DFT (PBEsol) gives monoclinic MoSr₃Se₆ [P2₁/c, No. 14] a volume of the conventional unit cell (20 atoms) of 541.0 Å³.
HSEsol gives monoclinic CdLaSrSbO₆ [Pc, No. 7] a volume of the conventional unit cell of 270.6 Å³ and a number of atoms in the cell of 20.
r2SCAN+U predicts that triclinic FeW₃P₆O₂₄ [P1, No. 1] has a volume of the conventional unit cell of 467.2 Å³ and a number of atoms in the cell of 34.
r2SCAN+rVV10 gives CsTi15B24Sb6 [P-31m] a volume of the conventional unit cell (Z = 1) of 586.5 Å³.
BEEF-vdW gives Ti₄AlN₃ MAX phase a volume of the conventional unit cell (Z = 2) of 182.2 Å³.
DFT (PBE) predicts that Ge2Si [P3m1] has a volume of the conventional unit cell (Z = 4) of 270.4 Å³ and a volume per atom of 22.54 Å³.
r2SCAN+D3(BJ) gives Bi3AsSe6 [R3m] a volume of the conventional unit cell (hexagonal axes) of 821.2 Å³ and a number of atoms in the cell of 30.
DFT (PBEsol) predicts that SrCd2Sb2 [P-3m1] has a volume of the conventional unit cell of 148.4 Å³, a number of atoms in the cell of 5 and a volume per atom of 29.68 Å³.
DFT (r2SCAN) predicts that rhombohedral Sc₂AsSe [R-3m, No. 166] has a volume of the conventional unit cell (hexagonal axes, Z = 3) of 246.1 Å³.
r2SCAN+D3(BJ) predicts that triclinic C₁₄H₁₂N₂Se₄ [P-1, No. 2] has a volume of the conventional unit cell (Z = 1) of 347.9 Å³.
r2SCAN+U gives monoclinic lithium metavanadate a volume of the conventional unit cell of 464.8 Å³ and a number of atoms in the cell of 40.
optB88-vdW predicts that tetragonal CoPtSr₂Si₂ [P-4m2, No. 115] (remark: doubtful: it relaxed to a cell whose proportions differ from the given one's by over 8%) has a volume of the conventional unit cell (6 atoms) of 136.1 Å³ and a volume per atom of 22.68 Å³.
r2SCAN+rVV10 predicts that monoclinic PdSiS₃ [C2/m, No. 12] has a volume of the conventional unit cell (20 atoms) of 414.6 Å³ and a volume per atom of 20.73 Å³.
DFT (r2SCAN) predicts that cubic WSI [F-43m, No. 216] has a volume of the conventional unit cell of 1138 Å³ and a number of formula units Z of 16.
DFT (PBE) gives tetragonal Bi₂K₄CsI [P4/mmm, No. 123] a volume of the conventional unit cell of 418.2 Å³ and a number of atoms in the cell of 8.
DFT (r2SCAN) predicts that monoclinic lithium metaborate [P2₁/c, No. 14] has a volume of the conventional unit cell of 146.3 Å³ and a number of formula units Z of 4.
DFT (PBEsol) predicts that hexagonal Mn₂PAs [P-6m2, No. 187] has a volume of the conventional unit cell of 54.42 Å³ and a number of formula units Z of 1.
DFT (PBEsol) predicts that cubic GaLiC [F-43m, No. 216] (remark: doubtful: two programs disagree under PBEsol) has a volume of the conventional unit cell of 120.0 Å³ and a number of atoms in the cell of 12.
DFT (PBEsol) predicts that trigonal Zn₂Cd₂SeTe₃ [P3m1, No. 156] has a volume of the conventional unit cell of 234.6 Å³ and a number of formula units Z of 1.
DFT (PBEsol) gives wurtzite mercury telluride a volume of the conventional unit cell of 138.6 Å³ and a number of formula units Z of 2.
DFT (r2SCAN) predicts that monoclinic MoVCrO₆ [C2/m, No. 12] has a volume of the conventional unit cell of 369.0 Å³, a number of atoms in the cell of 36 and a volume per atom of 10.25 Å³.
DFT (r2SCAN) predicts that NbMoSi [P-62m] has a volume of the conventional unit cell of 138.3 Å³ and a number of atoms in the cell of 9.
DFT (PBEsol) predicts that rhombohedral Ir₄Sb₄TeSe₃ [R3, No. 146] has a volume of the conventional unit cell (hexagonal axes) of 730.4 Å³ and a number of formula units Z of 3.
r2SCAN-L gives ZrVAg [P4/nmm] a volume of the conventional unit cell (Z = 2) of 108.2 Å³ and a volume per atom of 18.04 Å³.
PET-OMat-S (machine-learned potential) gives monoclinic Rh₂K₂Se₃S [Cm, No. 8] a volume of the conventional unit cell of 366.7 Å³ and a number of formula units Z of 2.
r2SCAN+rVV10 predicts that tetragonal AlCdCuAgSe₄ [I-4, No. 82] has a volume of the conventional unit cell of 385.1 Å³ and a number of formula units Z of 2.
DFT (PBEsol) gives O3-TiNaO₂ [R-3m, No. 166] a volume of the conventional unit cell (hexagonal axes, Z = 3) of 124.5 Å³ and a volume per atom of 10.38 Å³.
DFT (r2SCAN) predicts that tetragonal Au₆Ti₄N₃ [P4/mmm, No. 123] has a volume of the conventional unit cell of 188.1 Å³, a number of formula units Z of 1 and a volume per atom of 14.47 Å³.
DFT (r2SCAN) predicts that Ni3AuCu2Sn2 [Amm2] has a volume of the conventional unit cell of 226.2 Å³ and a number of atoms in the cell of 16.
DFT (r2SCAN) predicts that trigonal Sc₃CSe₂ [P-3m1, No. 164] has a volume of the conventional unit cell (Z = 1) of 105.8 Å³.
DFT (r2SCAN) predicts that rhombohedral Ba₃TiO₆ [R3c, No. 161] has a volume of the conventional unit cell (hexagonal axes, 60 atoms) of 1040 Å³ and a volume per atom of 17.33 Å³.
DFT (PBE) gives hcp cadmium [P6₃/mmc, No. 194] a volume of the conventional unit cell of 44.32 Å³ and a number of atoms in the cell of 2.